orthorhombic Na₂Cs₃Cl₅ [Immm]
functional: r²SCAN+rVV10 shifted to the HSE06 gap
refractive index extrapolated to infinite wavelength: 1.63
electronic dielectric constant: 2.66
index of refraction at 589 nm: 1.65
double refraction at long wavelengths: 0.002
Δn at 589 nm: 0.003
constringence: 49